At the r2SCAN+rVV10 level, SnSiP (#63) shows an elastic constant C11 of 141 GPa, an elastic constant C12 of 30.4 GPa, an elastic constant C13 of 39.4 GPa, an elastic constant C22 of 71.1 GPa, an elastic constant C23 of 45.8 GPa and an elastic constant C33 of 108 GPa. At the r2SCAN meta-GGA level, Gd3BiO3 (#12) (remark: not an altermagnet) shows a maximum spin polarization of the current over all directions of 0.00 %, a maximum altermagnetic spin splitting of 0.00 eV and an average altermagnetic spin splitting of 0.000 eV. At the r2SCAN+U level, LaCeO2Cl2 (#99) shows an electron effective mass in the ab plane of 1.5 m_0 and a me*[001] of 4.3 m_0. According to r2SCAN with HSE06 band edges, Nb replacing Mo in scheelite-type BaMoO4 has a zero-phonon line (ZPL) for electron capture at q = 0 of 3.77 eV, a Franck–Condon shift for electron capture at charge 0 of 1.01 eV, an average phonon energy ⟨ħω⟩ for electron trapping at a defect of charge 0 of 57 meV, a lower limit of the Huang-Rhys parameter for electron capture at q = 0 of 17.7, a classical NMP barrier (e⁻ capture, initial charge state 0) of 1.87 eV and a luminescence band maximum for radiative capture of an electron by the defect with charge 0 of 2.75 eV. According to r2SCAN+rVV10, ZrTiS6 (Pm) has a mh* along a of 0.43 m_0, a hole effective mass along the b axis of 0.91 m_0 and a hole effective mass perpendicular to the ab plane of 24 m_0. According to r2SCAN meta-GGA, PdPt9In2 (#123) has a Pd 4d electron count per atom (filled states) of 9.2, a barycentre of the filled part of the Pd 4d band referenced to the Fermi energy of -2.76 eV, a Pt 5d electron count per atom (filled states) of 9.0, a barycentre of the filled part of the Pt 5d band referenced to the Fermi energy of -3.23 eV, an In 5s electron count per atom (filled states) of 1.1 and a barycentre of the filled part of the In 5s band referenced to the Fermi energy of -6.93 eV. According to r2SCAN shifted to the HSE06 gap, Ac2AsH2Cl (P-3m1) has a static index of refraction (electronic only) of 2.61, an ε_inf of 6.81, a refractive index at a wavelength of 589 nm of 2.91, a Δn (long-wavelength limit) of 0.078, a birefringence at 589 nm of 0.105 and a direct absorption onset at α = 1 μm⁻¹ of 2.34 eV. According to r2SCAN meta-GGA, KAlH4 (#88) has a nearest-neighbour Al–H distance of 1.63 Å and a nearest-neighbour K–H distance of 2.70 Å.